Calculated properties

With TASK, we obtain for BiHfMg$_{2}$O$_{6}$ (space group R3) (under biaxial strain of +1.2% in the (0001) plane) a density of states N(E) averaged over approximately E$_{F}$ ± 0.2 eV of 0.484 states/eV per atom. With DFT-r2SCAN, we obtain for Pb2BiTaO6 (space group P4/mmm) a density of states N(E) averaged over approximately E$_{F}$ ± 0.2 eV of 0.160 states/eV per atom. With AM05, we obtain for Pd$_{2}$SrSi$_{2}$ (space group P4/nmm) (strained +1.12% in shear between [001] and [110]) a density of states N(E) averaged over approximately E$_{F}$ ± 0.2 eV of 0.456 states/eV per atom. Calculations on GaCuSr (space group P4/nmm) (constrained to the SrRhGa lattice) with DFT-HSE06 yield a density of states N(E) averaged over approximately E$_{F}$ ± 0.2 eV of 0.523 states/eV per atom. With TASK, we obtain for ordered ZnSnSe$_{1.5}$Te$_{0.5}$ (space group P4mm) a density of states N(E) averaged over approximately E$_{F}$ ± 0.2 eV of 0.075 states/eV per atom. With DFT-HSE06, we obtain for CeTeCl (space group P4/nmm) a density of states N(E) averaged over approximately E$_{F}$ ± 0.2 eV of 1.374 states/eV per atom, a spin polarization near the Fermi level of 100 % and a largest local magnetic moment (spin contribution) of 0.989 Bohr magnetons. Calculations on Pt$_{2}$PdCo$_{3}$ (space group Amm2) with DFT-PBEsol yield a density of states N(E) averaged over approximately E$_{F}$ ± 0.2 eV of 0.894 states/eV per atom, a spin polarization near the Fermi level of -65.57 % and a largest local magnetic moment (spin contribution) of 1.962 Bohr magnetons. With DFT-PBEsol, we obtain for RhNi3Cu4 (space group I4/mmm) a density of states N(E) averaged over approximately E$_{F}$ ± 0.2 eV of 1.401 states/eV per atom, a spin polarization near the Fermi level of -44.94 %, a Voigt–Reuss–Hill shear modulus of 67.88 GPa, a Young's modulus (Voigt–Reuss–Hill average) of 183.2 GPa, an elastic stiffness c11 of 250.6 GPa and an elastic stiffness c12 of 183.5 GPa. With DFT-PBEsol, we obtain for TaNbRuCo3 (space group R3m) a density of states N(E) averaged over approximately E$_{F}$ ± 0.2 eV of 1.468 states/eV per atom, a spin polarization near the Fermi level of -0.76 % and a largest local magnetic moment (spin contribution) of 0.074 Bohr magnetons. Calculations on PtNb$_{2}$Hf (space group P4$_{2}$/mmc) (constrained to the TiNb$_{2}$Pt lattice) with vdW-DF yield a density of states N(E) averaged over approximately E$_{F}$ ± 0.2 eV of 0.689 states/eV per atom. Calculations on HgGa6Al (space group P4/mmm) (at 10 GPa) with DFT-PBEsol (remark: doubtful) yield a density of states N(E) averaged over approximately E$_{F}$ ± 0.2 eV of 0.306 states/eV per atom. With rVV10, we obtain for TaRh2 (space group Cmmm) (+1.6% biaxial strain in the (001) plane) a density of states N(E) averaged over approximately E$_{F}$ ± 0.2 eV of 0.482 states/eV per atom. With vdW-DF-C09, we obtain for rutile vanadium(IV) oxide (space group P4$_{2}$/mnm) a density of states N(E) averaged over approximately E$_{F}$ ± 0.2 eV of 0.508 states/eV per atom, a spin polarization near the Fermi level of 90.83 % and a largest local magnetic moment (spin contribution) of 1.009 Bohr magnetons. With DFT-r2SCAN, we obtain for ordered Cs$_{0.5}$Na$_{0.5}$SnSb (space group P$\bar{3}$m1) a density of states N(E) averaged over approximately E$_{F}$ ± 0.2 eV of 0.459 states/eV per atom. With DFT-r2SCAN, we obtain for InAg (space group I4$_{1}$/amd) a density of states N(E) averaged over approximately E$_{F}$ ± 0.2 eV of 0.326 states/eV per atom, an average electron speed at the Fermi level of 11.69 10⁵ m/s, a Drude plasma energy ħω_p averaged over directions of 8.532 eV, a ħω_p,ab of 8.546 eV, an intraband plasma frequency ω$_{p}$ (E ∥ c) of 8.505 eV and a bulk resistivity × MFP, directional mean of 8.961 10⁻¹⁶ Ω m². With DFT-HSE06, we obtain for ordered In$_{0.5}$Al$_{0.5}$Zn (space group P4/mmm) (constrained to the InAlSn$_{2}$ lattice) a density of states N(E) averaged over approximately E$_{F}$ ± 0.2 eV of 0.441 states/eV per atom and an average electron speed at the Fermi level of 10.71 10⁵ m/s.